Simulation summary

Mg4Ir2InSn (P-6m2) | DFT (r2SCAN) | interband ε2 (3 eV): 7.4 | interband ε2 (5 eV): 7.4
tetragonal W5Ta4Ti (P4/mmm) | EAM (force field) | volume: 16.8 Å³/atom
Ag2Au3S3 (C2) | r²SCAN+rVV10 | elastic constant (C44): 5.6 GPa | elastic constant (C55): 27.3 GPa | elastic constant (C66): 10.4 GPa | elastic constant (C15): 24.5 GPa | elastic constant (C25): 6.5 GPa | elastic constant (C35): 1.4 GPa
hexagonal Al9Co3Si (P6_3/mmc) | DFT (r2SCAN) | electron phonon coupling lambda: 0.21 | three lowest branches share of lambda: 10 % | superconducting temperature: 0.00 K | superconducting temperature anisotropic: 0.00 K | Sommerfeld coefficient with phonon enhancement: 8.6 mJ/(K² mol of formula units) | states of both spins at Fermi level: 0.23 per eV per atom